First-principles data

* YBi(PO4)2 (space group I-4m2), Mg at the Y position, in the growth that favours it most: r2SCAN with HSE06 band edges (remark: further charges may be stable) E_f(q = 0, EF = E_VBM) 2.12 eV, E_f(q = -1, EF = E_VBM) 2.99 eV
* 2H-TaSe2 (space group P63/mmc): r2SCAN+rVV10 distance to the convex hull 0.0 meV per atom, crystal density 8.35 g/cc, SOC-corrected formation energy -0.940 eV atom⁻¹; vs lab value: density 8.66 g/cm³ (2H)
* Na5MnI8 (space group Cmmm): r2SCAN+U+rVV10 distance to the convex hull 60 meV per atom, crystal density 3.98 g/cc, SOC-corrected formation energy -1.163 eV atom⁻¹
* FeOF (space group Pnma): r2SCAN+U E(VB) − E(VB−1) in the spin channel of the valence-band maximum 0.00 eV
* C16H18O3 (space group P21): r2SCAN+rVV10 hole effective mass at 7° from the c axis 3.3 m₀, hole effective mass along b 7.7 m₀, valence-band hole effective mass at an angle of 7° to the reciprocal axis a* 28 m₀
* MgSnAsP (space group I212121): r2SCAN+rVV10 mean Bader basin volume V_Bader of Mg 7.0 Å3, mean Bader basin volume V_Bader of Sn 23.5 Å3, mean Bader basin volume V_Bader of As 37.6 Å3, mean Bader basin volume V_Bader of P 35.9 Å3
* Cr4AlB6 (space group Cmmm), (001) surface, ending in AlB6 over 4 Cr: r2SCAN E_vac − EF 5.29 eV
* film of largely disordered CaRu on Al2O3, interfacial oxygen 7 nm⁻²: r2SCAN (remark: a learned potential made the glass; this method failed its lab check) effective work function (EWF) 3.008 eV
* ZnPd3O7 (space group Pnma): r2SCAN net spin moment 0.00 μ_B/atom
* Cu2InGaTe2Se2 (space group C2), Te vacancy, in the growth that favours it most: r2SCAN+rVV10 with HSE06 band edges (remark: further charges may be stable) E_f(q = +2, EF = E_VBM) 2.05 eV, E_f(q = -1, EF = E_VBM) 2.82 eV, E_f(q = -2, EF = E_VBM) 3.11 eV
* ThOHCl (space group R-3m), neutral missing Cl atom, 32-atom cell, from the pure elements: MACE-MPA-0+D3(BJ) (machine-learned potential) defect formation enthalpy ΔHf 4.30 eV
* Y2ScZn (space group Imm2): r2SCAN compression modulus 53 GPa